Calculated properties

According to r2SCAN, UGeSe [I4/mmm] has a Ge-site V_zz of -23.7 ×10²¹ V/m², a germanium electric field gradient (EFG) asymmetry parameter of 0.55, a size of the Ge NMR quadrupolar coupling C_Q of 112 MHz, a highest NQR transition frequency for Ge of 18.3 MHz, a Se-site V_zz of -2.03 ×10²¹ V/m² and a selenium electric field gradient (EFG) asymmetry parameter of 0.00.
According to r2SCAN, La₂Au₃Al [Pmm2] has an Al-site V_zz of 3.84 ×10²¹ V/m², an aluminum electric field gradient (EFG) asymmetry parameter of 0.15, a size of the Al NMR quadrupolar coupling C_Q of 13.6 MHz and a highest NQR transition frequency for Al of 4.06 MHz.